Within SevenNet-l3i5 (machine-learned potential), HfV2N3 (P-3m1) is found to have a volume of the conventional unit cell (6 atoms) of 57.07 Å³.
Within PBE+D3(BJ), AuI4Li (P21/c) is found to have a conventional cell volume (12 atoms) of 383.2 Å³.
LiNbO3-type MgO3Ti (R3c) was studied in LDA, where its volume of the unit cell (hexagonal axes) equals 295.5 Å³ and its number of formula units Z equals 6.
Al8AsP3Sb4 (I-4m2) was studied in r²SCAN+D3(BJ), where its volume of the conventional unit cell (32 atoms) equals 789.5 Å³.
Within LDA, ordered LiMg0.5Hg0.5Bi (P-4m2) is found to have a unit cell volume (6 atoms) of 151.1 Å³.
Within r²SCAN+rVV10, AgC4N3 (Ima2) is found to have a volume of the conventional unit cell (32 atoms) of 473.9 Å³.
Within MACE-MPA-0 (machine-learned potential), ZnAuInO4 (R3m) is found to have a conventional cell volume (hexagonal axes) of 285.0 Å³, a number of formula units Z of 3 and a volume per atom of 13.57 Å³.
Pb2HgS3 (Immm) was studied in PET-OMat-S (machine-learned potential), where its volume of the unit cell equals 303.9 Å³ and its number of atoms in the cell equals 12.
Within r²SCAN+rVV10, F2Ru3S5 (Pc) is found to have a cell volume V (Z = 8) of 1171 Å³.
Within PET-OMAD-S (machine-learned potential), Rh8V (I4/mmm) is found to have a cell volume V of 240.3 Å³ and a number of atoms in the cell of 18.
B2Ti3 (P4/mbm) was studied in r²SCAN, where its unit-cell volume equals 118.3 Å³ and its number of formula units Z equals 2.
Within MACE-MPA-0 (machine-learned potential), FeNi3 (Pmmn) is found to have a cell volume V (Z = 2) of 89.06 Å³.